At the r²SCAN level, gamma-MgH2 (space group No. 60) shows a distance to the convex hull of 0.0 meV/atom, an E_coh per atom of 2.39 eV atom⁻¹ and a ρ_calc of 1.47 g/cm3. When MgH2 (P42/mnm) is measured, the cohesive energy is 2.27 eV per atom and the density is 1.45 g/cm³. According to r²SCAN, Pd5Pt2Au (space group No. 12) has a 4d-projected electron count per Pd site in the occupied bands of 9.2, an occupied Pd 4d band center relative to the Fermi level of -2.59 eV, a 5d-projected electron count per Pt site in the occupied bands of 9.0, an occupied Pt 5d band center relative to the Fermi level of -2.73 eV, a 5d-projected electron count per Au site in the occupied bands of 9.7 and an occupied Au 5d band center relative to the Fermi level of -4.19 eV. At the r²SCAN level, Ba2Au3In (space group Fmmm) shows a free-carrier plasma energy without interband screening of 3.45 eV, an unscreened plasma energy (minimum over polarisation directions) of 2.73 eV, a ħω of the lowest plasmon of 7.10 eV, a Q_LSP (−ε′/ε″) at 633 nm of 0.55, a percentage of solar radiation absorbed by an opaque slab of 42 % and a visible light transmittance of a 10 nm film of 42 %. According to DFT-LDA, Nb5MoSi2 (space group No. 115) (at the lattice parameters of V5MoSi2) has a D(E) averaged from about 0.2 eV below to about 0.2 eV above EF of 0.778 states/eV per atom. According to r²SCAN, Mg2In6Ga (space group No. 12) has a N_5s(EF) of In in states/(eV·In atom) of 0.12, a N_5p(EF) of In in states/(eV·In atom) of 0.34, a N_4s(EF) of Ga in states/(eV·Ga atom) of 0.10 and a N_4p(EF) of Ga in states/(eV·Ga atom) of 0.35. According to r²SCAN, a (101) slab of Cu2CdGeSe2S2 (space group No. 5) (terminated by CuS over CdGeSe2, from the bulk band edges) has a CBM depth below vacuum of 4.8 eV. At the r2SCAN+rVV10 level, NdGaO3(001) grown on Ba2MgWO6(110) shows a W_sep of 2.74 J/m2, a smallest cross-interface atomic separation of 2.01 angstrom and a dipole potential step across the interface of 0.596 eV. According to GGA-PBEsol, CaLaH3F2 (space group No. 115) has a shear modulus of elasticity of 46 GPa and a Young's modulus E of 116 GPa. At the r²SCAN level, RaAg6F12 (space group R-3m) shows a net magnetic moment μ of 0.0 μB per atom. According to r²SCAN, Pd3S8 (space group No. 148) has a free-carrier plasma energy without interband screening of 3.64 eV, an unscreened plasma energy (minimum over polarisation directions) of 3.58 eV, a ħω of the lowest plasmon of 21.16 eV, a Q_LSP (−ε′/ε″) at 633 nm of 0.66, a percentage of solar radiation absorbed by an opaque slab of 48 % and a visible light transmittance of a 10 nm film of 63 %. At the r2SCAN with HSE06 band edges level, a film of HfSr on Al2O3 (remark: a learned potential made the glass; doubtful) shows a ΦBp of 5.097 eV. According to r2SCAN+rVV10, TiAlN2(001) [rock salt (100)] grown on Sb2Te3(0001) (remark: this method failed a lab check: work of separation) has a W_sep of 0.94 J/m2. At the r²SCAN level, MnAl2VSe5 (space group No. 156) shows a formation energy per atom of -1.0 eV atom⁻¹. At the r²SCAN level, Nd3NS3 (space group Pnma) shows a high-frequency dielectric constant of 6.63, an ionic contribution to the dielectric constant of 12.1, a refractive index of 2.57, an optical anisotropy Δn of 0.054, an electronic zero-frequency reflectivity R(0) of 0.194 and an αel of 25.4 Å³ per formula unit. According to r2SCAN + SOC, CB electrons in Li14P2O3N6 (space group No. 147) has a maximum power factor per unit relaxation time (PF/τ) for Seebeck magnitudes ≥ 100 μV/K at room temperature of 8.3 ×10¹⁰ W/(m K² s). At the HSE12+SOC level, MgY (space group No. 221) (at the lattice parameters of MgLa) shows a theoretical band gap Eg of 0.0 eV. According to r2SCAN+rVV10, Cs2Tl2CaCl6 (space group No. 12) has a formation energy per atom of -2.0 eV atom⁻¹. At the HSE level, hydrogen at an interstitial site (H_i) in Cu2HgO4 (space group No. 88) shows a transition level ε(1+/0) measured from the VBM of 1.23 eV and a transition level ε(1+/0) measured down from the CBM of 0.38 eV. According to r2SCAN+rVV10, Cs2CoFeS4 (space group No. 70) has a plasma energy ħω_p of 0.70 eV, a √⟨v_F²⟩ of 1.30 ×10⁵ m/s, a resistivity–mean free path product (ρλ) of 144 ×10⁻¹⁶ Ω m², a minimum plasma frequency of 0.40 eV, a maximum plasma frequency of 1.06 eV and a ρλ product along the best axis of 71.8 ×10⁻¹⁶ Ω m². At the r²SCAN level, NbNiP2 (space group Pnma) shows a plasma energy ħω_p of 2.74 eV, a √⟨v_F²⟩ of 3.65 ×10⁵ m/s, a resistivity–mean free path product (ρλ) of 26.2 ×10⁻¹⁶ Ω m², a minimum plasma frequency of 2.42 eV, a maximum plasma frequency of 3.03 eV and a ρλ product along the best axis of 22.6 ×10⁻¹⁶ Ω m². At the r2SCAN+rVV10 level, C2H9AsN4O4S (space group P-1) shows an electron effective mass along a direction 4° from [1−10] of 2.1 mₑ, a conduction-band effective mass at 7° from the c axis of 12 mₑ and an electron effective mass along a direction 30° from [110] of 45 mₑ. At the r2SCAN+rVV10 level, Ag2HfCl6 (space group No. 162) shows an average volume per atom of 25 A^3/atom. According to PBEsol+DMFT, NiCrSb2 (space group No. 194) (at the lattice parameters of NiWSb2) has a largest lasting magnetic moment of any d shell in the paramagnetic regime of 3.568 μB and a largest equal-time local magnetic moment of any d shell of 3.790 μB. At the r2SCAN+rVV10 level, Na2CeAcTe4 (space group P2/m) shows a Ce spin moment magnitude (with SOC) of 1.04 μB. According to TASK, Sb2Se2Te (space group R-3m) (+1% uniaxial strain along [11-20]) has a theoretical band gap Eg of 0.9 eV. According to r2SCAN with HSE06 band edges, an aluminum self-interstitial (Al_i) in CaAl2O4 (space group No. 11) has a zero-phonon line for electron capture in charge state +3 of 3.72 eV, a lattice relaxation energy for electron capture by the +3 charge state of 1.69 eV, a mean phonon energy Eph for capture of an electron by the +3 charge state of 63 meV, a lower limit of the Huang-Rhys parameter for electron capture at q = +3 of 26.8, a classical nonradiative multiphonon (NMP) barrier for electron capture in charge state +3 of 0.61 eV and an emission peak energy for radiative electron capture in charge state +3 of 2.03 eV. At the r²SCAN level, a (102) slab of tetragonal AgGaS2 (terminated by S over Ag2Ga2S2) shows an outward displacement of the outermost S atoms relative to the slab centre of 0.34 angstrom. According to r2SCAN + SOC, electrons in HfZrO4 (space group Cmmm) has a S (600 K, doping 1e+18 cm⁻³) of -703 μV/K, a S (600 K, doping 1e+19 cm⁻³) of -505 μV/K, a S (600 K, doping 1e+20 cm⁻³) of -309 μV/K and a S (600 K, doping 1e+21 cm⁻³) of -137 μV/K. According to HSE, Sr3Nb2O7 (space group No. 136) has a theoretical band gap Eg of 0.0 eV. At the r2SCAN with HSE06 band edges level, a sulfur-on-fluorine substitution (S_F) in rutile ZnF2 (space group No. 136) (remark: further charges may be stable) shows a transition level ε(3+/1+) measured from the VBM of 1.68 eV, a transition level ε(3+/1+) measured down from the CBM of 4.48 eV, a transition level ε(1+/0) measured from the VBM of 1.88 eV, a transition level ε(1+/0) measured down from the CBM of 4.28 eV, a transition level ε(0/1−) measured from the VBM of 3.66 eV and a transition level ε(0/1−) measured down from the CBM of 2.49 eV. At the r2SCAN with HSE06 band edges level, a boron-on-silicon substitution (B_Si) in Si(CN2)2 (space group No. 224) (remark: further charges may be stable; The perfect crystal gains by a distortion that a defect or a carrier set off in another calculation, so it is probably unstable at 0 K, and these numbers are for the undistorted form) shows a number of unpaired electrons per defect of charge 0 of 1 and a number of unpaired electrons per defect of charge -1 of 0.00. At the HSE level, In2Al5Sb6As (space group No. 160) (-4.5% biaxial (0001) strain at constant perpendicular cell length) (remark: doubtful: two programs disagree under PBEsol) shows a strain energy per atom of 55.39 meV/atom.